Computed values

Compound  Method  Remark  Allen-Feldman thermal conductivity at 300 K [W m-1 K-1]  Thermal diffusivity at 300 K [mm²/s]
amorphous Hf0.75Si0.25O2  r2SCAN+rVV10  a learned potential made the glass; this method failed its lab check; its conductivities tend to be low  0.701  0.300
amorphous Si0.53Y0.3Al0.17O1.765  r2SCAN+rVV10  a learned potential made the glass; this method failed its lab check; its conductivities tend to be low  0.793  0.388
amorphous As25Ge7Sb6Te62  r2SCAN+rVV10  a learned potential made the glass; this method failed its lab check; its conductivities tend to be low  0.135  0.113
amorphous Sn0.65In0.29W0.06O1.915  r2SCAN+rVV10  a learned potential made the glass; this method failed its lab check; its conductivities tend to be low  0.782  0.318
amorphous Sn70Ge30 oxide  r2SCAN+rVV10  a learned potential made the glass; this method failed its lab check; its conductivities tend to be low  0.708  0.300
amorphous Si0.88Mg0.12OxNy (N/(N+O) = 0.59)  r2SCAN+rVV10  a learned potential made the glass; this method failed its lab check; its conductivities tend to be low  1.22  0.590
amorphous C60Si31H9 at 2.423 g/cm³  r2SCAN+rVV10  a learned potential made the glass; this method failed its lab check; its conductivities tend to be low  1.01  0.534
amorphous B0.36N0.27H0.21Si0.16 (ρ = 2.786 g/cm³)  r2SCAN+rVV10  a learned potential made the glass; the glass is under strong stress; this method failed its lab check; its conductivities tend to be low  1.28  0.530